Simulation summary

[r2SCAN+rVV10] Pt3Ag5 [Cmmm, orthorhombic] (remark: doubtful: it includes the strain energy of another functional's geometry): enthalpy of formation = 0.00 eV atom⁻¹